Computed values

Q: What does optB88-vdW give for Br3ClK2Pd (Amm2)?
A: The conventional cell volume is 445.0 Å³ and the number of atoms in the cell is 14.

Q: What does optB86b-vdW give for NbRe4Ta2 (C2/m)?
A: The cell volume V is 224.4 Å³ and the number of formula units Z is 2.

Task: estimate the GGA-PBEsol result for Hf4Ti4NiPd3 (Pm).
Answer: volume of the conventional unit cell (12 atoms) 209.3 Å³ and volume per atom 17.44 Å³

Task: estimate the r²SCAN+U result for Y2Cu2O5 (P-62m).
Answer: unit-cell volume (27 atoms) 373.1 Å³ and volume per atom 13.82 Å³

Task: estimate the r²SCAN result for Ti5WPt7Ge5Sb2 (P1).
Answer: cell volume (Z = 1) 378.6 Å³

Q: What does r²SCAN give for GaGeN2Ti4 (P-6m2)?
A: The unit cell volume is 102.5 Å³, the number of formula units Z is 1 and the volume per atom is 12.81 Å³.

Task: estimate the r²SCAN+rVV10 result for Cu2HgSnTe4 (Pmn2_1).
Answer: conventional cell volume 475.2 Å³ and number of atoms in the cell 16

Task: estimate the r²SCAN+rVV10 result for CuSbSr (I4_1md).
Answer: conventional cell volume (Z = 4) 310.2 Å³

Task: estimate the r²SCAN result for Nb4C3N (P4/mmm).
Answer: volume of the conventional unit cell (Z = 1) 89.01 Å³

Task: estimate the r²SCAN result for As3BN (P1).
Answer: volume of the conventional unit cell 1156 Å³ and number of formula units Z 10

Task: estimate the GGA-PBEsol result for Heusler MnNi2Ge (Fm-3m).
Answer: unit-cell volume 187.5 Å³ and number of formula units Z 4

Task: estimate the GGA-PBE result for cubic Laves phase Co2Nb.
Answer: volume of the unit cell 304.6 Å³ and number of atoms in the cell 24

Task: estimate the HSE result for BeO4Te (I-4).
Answer: volume of the conventional unit cell 184.3 Å³ and number of formula units Z 2

Task: estimate the r²SCAN+rVV10 result for InNb8SSe6Ta8 (P4mm).
Answer: cell volume 442.6 Å³, number of formula units Z 1 and volume per atom 18.44 Å³

Task: estimate the r²SCAN result for LaYIrO5 (Pmmn).
Answer: cell volume 233.4 Å³ and number of formula units Z 2

Q: What does r²SCAN give for CdMgS2 (P-4m2)?
A: The unit-cell volume is 95.81 Å³, the number of formula units Z is 1 and the volume per atom is 23.95 Å³.